With r²SCAN, we obtain for Sn₅Rh₃La₂ (space group #72) a magnetization M of 0.00 Bohr magnetons per atom.
With LDA, we obtain for Ni₅Pd (space group #65) a magnetization M of 0.57 Bohr magnetons per atom.
Calculations on Heusler AlCo₂Ta with LDA yield a magnetization M of 0.27 Bohr magnetons per atom. In the lab, it shows a saturation moment per atom of 0.375 μB (L2_1).
Calculations on GaGeO₃ (space group #162) with r2SCANh yield a magnetization M of 0.00 Bohr magnetons per atom.